Crystal  Space group  Case  experimental value  Theory  Remark  Result
Rh2LaO6  P-31m  under biaxial strain of -1.2% in the (10-10) plane  -  PBEsol+DMFT  -  largest lasting moment of a d shell in the paramagnet 0.553 μB; largest instantaneous moment of a d shell 1.490 μB; mass enhancement of the quasiparticles 1.461
Ti5S4Se6  Cm  Cm atomic arrangement with 50% mixed pairs  -  SevenNet-l3i5 (machine-learned potential)  doubtful: it includes the strain energy of another functional's geometry  energy relative to the C2/m order with 53% unlike pairs -1.366 meV/atom
TeS2  C2  -  -  r2SCAN with spin–orbit coupling  -  undoped conductivity over relaxation time (600 K) 4.6e-05 ×10¹⁸ per Ω m s; undoped conductivity over relaxation time (900 K) 0.0052 ×10¹⁸ per Ω m s
4H-Au  P6_3/mmc  -  Au (Fm-3m): plasma energy = 9.1 eV (Drude plasma energy)  PBEsol with spin–orbit coupling  -  plasma energy 8.3 eV; root mean square Fermi speed 1.20 ×10⁶ m/s; coupling weighted logarithmic mean phonon energy 8.6 meV; coupling weighted root mean square phonon energy 10 meV; lambda times mean square phonon energy 23 meV²; phonon energy below which half of lambda lies 9.0 meV
AlLa  Cmcm  -  -  DFT (PBEsol)  -  volume 25.4 Å³/atom
In2GaAs3  P3m1  -  -  MACE-MPA-0 (machine-learned potential)  -  lowest optical phonon at the zone centre (negative if imaginary) 27.99 cm⁻¹
AgCdScY  F-43m  -  -  LDA (VWN)  -  density of states within about 0.2 eV of the Fermi level 1.074 states/eV per atom; mean Fermi velocity 3.085 10⁵ m/s
Sc3WRu4  R-3m  -  -  DFT (r2SCAN)  -  colour CIELAB (L*) 79; colour CIELAB (a*) 0.00; colour CIELAB (b*) 2; colour CIELAB (C*) 2
InCu2BSe4  I-4  Se antisite on the B site (Se_B), at the allowed chemical potentials that minimize its formation energy  -  r2SCAN with HSE06 band edges  -  formation energy with Fermi level at valence band top (charge -3) 5.40 eV
Bi2O2Te  I4/mmm  -  -  DFT (r2SCAN)  without LO-TO splitting  highest zone-center phonon 392 cm-1
InFe2O4  C2/m  -  -  r2SCAN+U  -  elastic constant (C46) -8.4 GPa
ZnRhRuY2  Imm2  -  -  DFT (r2SCAN)  -  mean Bader basin volume (Y) 15.7 Å³; mean Bader basin volume (Ru) 25.3 Å³; mean Bader basin volume (Rh) 24.8 Å³; mean Bader basin volume (Zn) 17.2 Å³
Zn2Ru2SrB  P4/mmm  (101) surface plane, terminated by half a plane of RuB over Zn  -  DFT (r2SCAN)  -  surface energy 1.54 J/m2
Ba8Sb5Cl  I-4  -  -  r2SCAN+rVV10  -  electrons per atom (filled shells, Cl 3p) 5.8; band centre from the valence band top (filled shells, Cl 3p) -4.95 eV
AuCa3Sr  Pm-3m  -  -  DFT (r2SCAN)  -  net spin moment (with spin-orbit coupling) 0.07 μB per formula unit
KNaTe  Pnma  -  -  r2SCAN+rVV10  -  highest phonon frequency 191 cm-1; highest longitudinal phonon frequency at gamma 191 cm-1; mean phonon frequency 110 cm-1; Debye temperature of the mean phonon frequency 211 K; widest phonon gap 12 cm-1; zero point energy 20.4 meV/atom